First-principles data

GaAl3P2Sb2 (Amm2) was studied in r2SCAN+SOC, where its volume of the conventional unit cell equals 393.3 Å³ and its number of formula units Z equals 2.

monoclinic PtMoSe3Te (Pm) was studied in DFT-LDA, where its volume of the conventional unit cell equals 126.5 Å³ and its number of formula units Z equals 1.